Computed values

PbGe4SiTe6 (P3m1)
functional: r²SCAN+rVV10
cell volume V (12 atoms): 334.6 Å³

Zn2Ti (P-3m1)
functional: r²SCAN+SOC
cell volume: 88.16 Å³
number of formula units Z: 2
volume per atom: 14.69 Å³

Sn4Mg2CN (P-3m1)
functional: PET-OMAD-S (machine-learned potential)
volume of the conventional unit cell (8 atoms): 153.0 Å³
volume per atom: 19.12 Å³

AlCuNi (P3m1)
functional: PBE
unit-cell volume (Z = 1): 37.71 Å³
volume per atom: 12.57 Å³

Al2CuPtRu2 (P-4m2)
functional: PBEsol
conventional cell volume (Z = 1): 96.48 Å³
volume per atom: 16.08 Å³

AlNi3Nb2 (P63/mmc)
functional: r2SCAN
volume of the conventional unit cell: 160.2 Å³
number of atoms in the cell: 12

ScBi3S6 (P21/m)
functional: PET-OMAD-S+D3(BJ) (machine-learned potential)
unit cell volume: 448.4 Å³
number of formula units Z: 2
volume per atom: 22.42 Å³

AlInCl4 (Pnma)
functional: r²SCAN+rVV10
unit cell volume: 676.3 Å³
number of atoms in the cell: 24

Ba2LaAg3O6 (P4/mmm)
functional: PBEsol
volume of the unit cell: 206.8 Å³
number of atoms in the cell: 12

ZrHfO4 (P21/c)
functional: PET-MAD-S 1.6 (machine-learned potential)
unit cell volume: 152.3 Å³
number of atoms in the cell: 12

PbFeTeO6 (P-31m)
functional: r2SCAN
unit cell volume: 270.1 Å³
number of formula units Z: 2
volume per atom: 15.01 Å³

SnCa6Sr6Si5 (P-6)
functional: r2SCAN
volume of the conventional unit cell (18 atoms): 561.8 Å³
volume per atom: 31.21 Å³

LiSi2P3 (Imm2)
functional: PBEsol
unit-cell volume (Z = 2): 225.4 Å³

BaB4O7 (P21212)
functional: r2SCAN
unit cell volume (Z = 2): 212.6 Å³

Mg3CdTe4 (P-43m)
functional: WC
volume of the unit cell: 272.4 Å³
number of formula units Z: 1

SnIn8Hg2Se3S13 (R3m)
functional: r²SCAN+rVV10
volume of the unit cell (hexagonal axes, Z = 3): 1928 Å³

Ag3Cu5 (P4/mmm)
functional: r2SCAN
conventional cell volume: 109.2 Å³
number of atoms in the cell: 8

Ga2PAs (R-3m)
functional: MACE-MPA-0 (machine-learned potential)
cell volume (hexagonal axes): 213.7 Å³
number of atoms in the cell: 12

CdVBr4 (P2/m)
functional: r2SCAN
cell volume: 173.2 Å³
number of formula units Z: 1

K (Im-3m)
functional: PET-OMat-S (machine-learned potential)
unit cell volume (2 atoms): 145.7 Å³

Cu3Ca2NaSb3 (Pnma)
functional: r2SCAN
unit-cell volume (36 atoms): 783.7 Å³

Ru3CaSr4O12 (Im-3m)
functional: r2SCAN
unit cell volume: 519.6 Å³
number of atoms in the cell: 40

PdCo (P4/mmm)
functional: LDA
cell volume (2 atoms): 24.64 Å³

Y2Ag2SeS3 (Cm)
functional: LDA
volume of the unit cell: 355.9 Å³
number of atoms in the cell: 16
volume per atom: 22.24 Å³

CdI2-type MnI2
functional: revTPSS
remark: it relaxed far from the starting structure
unit cell volume (Z = 1): 127.1 Å³

Pt2Co3Cu (P2/m)
functional: PBEsol
volume of the unit cell: 74.03 Å³
number of atoms in the cell: 6
volume per atom: 12.34 Å³

Bi3V6Sb (R3m)
functional: r2SCAN
unit cell volume (hexagonal axes): 560.6 Å³
number of atoms in the cell: 30

Cu2BaO2 (I41/amd)
functional: r2SCAN
unit cell volume: 329.4 Å³
number of atoms in the cell: 20
volume per atom: 16.47 Å³

NbO(PO4) (P4/n)
functional: r²SCAN+rVV10
unit cell volume (14 atoms): 164.5 Å³

Zn3AuPdIrZr3 (P-6)
functional: r2SCAN
unit cell volume (Z = 1): 157.4 Å³
volume per atom: 17.49 Å³

Co3PtZr2Si4 (P-4m2)
functional: HISS+SOC
unit-cell volume: 135.3 Å³
number of atoms in the cell: 10

LaIn (I4/mmm)
functional: r2SCAN
unit cell volume: 487.5 Å³
number of formula units Z: 8